When SrAs2O4 (#5) is calculated with r2SCAN and r2SCAN+rVV10 (remark: signs depend on the cell's orientation), the electro-optical coefficient r22 is -4.34 pm/V, the electro-optical coefficient r32 is 1.37 pm/V, the electro-optical coefficient r12 is 0.84 pm/V, the electro-optical coefficient r61 is 0.24 pm/V, the electro-optical coefficient r52 is -0.24 pm/V and the electro-optical coefficient r43 is 0.22 pm/V.
When Zn2In2O5 (#160) is calculated with r2SCAN meta-GGA (remark: signs depend on the cell's orientation), the electro-optical coefficient r33 is 1.52 pm/V, the electro-optical coefficient r22 is -0.56 pm/V, the electro-optical coefficient r13 is 0.50 pm/V and the electro-optical coefficient r51 is 0.00 pm/V.
When chalcopyrite MgSnSb2 is calculated with r2SCAN and r2SCAN+rVV10 (remark: signs depend on the cell's orientation), the electro-optical coefficient r63 is -6.76 pm/V and the electro-optical coefficient r41 is -6.29 pm/V.
We ran r2SCAN meta-GGA on GaAl2(PO4)3 (#5) (remark: signs depend on the cell's orientation) and found that its electro-optical coefficient r32 is 0.28 pm/V and its electro-optical coefficient r43 is 0.18 pm/V.
When Ba3B6O11F2 (#4) is calculated with r2SCAN meta-GGA (remark: signs depend on the cell's orientation), the electro-optical coefficient r22 is -1.34 pm/V, the electro-optical coefficient r61 is 0.77 pm/V, the electro-optical coefficient r12 is 0.58 pm/V, the electro-optical coefficient r32 is 0.51 pm/V, the electro-optical coefficient r63 is 0.50 pm/V and the electro-optical coefficient r41 is 0.40 pm/V.
When ordered Mg0.5Zn0.5Te (#31) is calculated with r2SCAN and r2SCAN+rVV10 (remark: signs depend on the cell's orientation), the electro-optical coefficient r33 is 2.83 pm/V, the electro-optical coefficient r13 is -1.62 pm/V, the electro-optical coefficient r51 is -1.53 pm/V, the electro-optical coefficient r23 is -1.29 pm/V and the electro-optical coefficient r42 is -1.21 pm/V.
We ran r2SCAN meta-GGA on BaLaZnNbO6 (#1) (remark: signs depend on the cell's orientation) and found that its electro-optical coefficient r32 is 0.51 pm/V, its electro-optical coefficient r42 is 0.37 pm/V, its electro-optical coefficient r11 is 0.27 pm/V, its electro-optical coefficient r53 is 0.13 pm/V, its electro-optical coefficient r23 is 0.08 pm/V and its electro-optical coefficient r41 is -0.01 pm/V.
We ran r2SCAN meta-GGA on ZnIn2TiO6 (R3) (remark: signs depend on the cell's orientation) and found that its electro-optical coefficient r33 is 15.1 pm/V, its electro-optical coefficient r13 is 6.35 pm/V, its electro-optical coefficient r51 is 2.85 pm/V, its electro-optical coefficient r11 is -2.53 pm/V, its electro-optical coefficient r22 is -0.41 pm/V and its electro-optical coefficient r41 is 0.30 pm/V.
When 3R-molybdenum sulfide selenide is calculated with r2SCAN and r2SCAN+rVV10 (remark: signs depend on the cell's orientation), the electro-optical coefficient r33 is -3.56 pm/V, the electro-optical coefficient r22 is 0.14 pm/V, the electro-optical coefficient r13 is -0.04 pm/V and the electro-optical coefficient r51 is -0.01 pm/V.
When ammonium beryllium phosphate (NH4BePO4) (#33) is calculated with r2SCAN meta-GGA (remark: signs depend on the cell's orientation), the electro-optical coefficient r13 is -0.92 pm/V, the electro-optical coefficient r33 is 0.74 pm/V, the electro-optical coefficient r42 is 0.20 pm/V, the electro-optical coefficient r23 is 0.15 pm/V and the electro-optical coefficient r51 is -0.14 pm/V.
When BeSeO3·H2O (#19) is calculated with r2SCAN meta-GGA (remark: signs depend on the cell's orientation), the electro-optical coefficient r63 is 0.38 pm/V, the electro-optical coefficient r52 is 0.31 pm/V and the electro-optical coefficient r41 is -0.06 pm/V.
When Ca2MgSb2 (#36) is calculated with r2SCAN and r2SCAN+rVV10 (remark: signs depend on the cell's orientation), the electro-optical coefficient r23 is 2.40 pm/V, the electro-optical coefficient r33 is 1.85 pm/V, the electro-optical coefficient r51 is -1.02 pm/V, the electro-optical coefficient r42 is 1.01 pm/V and the electro-optical coefficient r13 is 0.76 pm/V.
When ordered CdTe0.25Se0.5S0.25 (#121) is calculated with r2SCAN and r2SCAN+rVV10 (remark: signs depend on the cell's orientation), the electro-optical coefficient r41 is 4.01 pm/V and the electro-optical coefficient r63 is 4.00 pm/V.
We ran r2SCAN meta-GGA on rubidium hexafluorotitanate (Rb2TiF6) (#186) (remark: signs depend on the cell's orientation) and found that its electro-optical coefficient r13 is -0.75 pm/V, its electro-optical coefficient r33 is -0.49 pm/V and its electro-optical coefficient r51 is 0.00 pm/V.
When Ba2YInS5 (Cmc21) is calculated with r2SCAN and r2SCAN+rVV10 (remark: signs depend on the cell's orientation), the electro-optical coefficient r13 is 1.65 pm/V, the electro-optical coefficient r51 is 1.64 pm/V, the electro-optical coefficient r23 is -0.81 pm/V, the electro-optical coefficient r42 is -0.63 pm/V and the electro-optical coefficient r33 is -0.29 pm/V.
When ordered AgBSe1.5S0.5 (#5) is calculated with r2SCAN meta-GGA (remark: signs depend on the cell's orientation), the electro-optical coefficient r63 is -1.92 pm/V, the electro-optical coefficient r32 is -1.84 pm/V, the electro-optical coefficient r43 is -1.50 pm/V, the electro-optical coefficient r61 is 1.49 pm/V, the electro-optical coefficient r12 is 1.30 pm/V and the electro-optical coefficient r52 is -1.16 pm/V.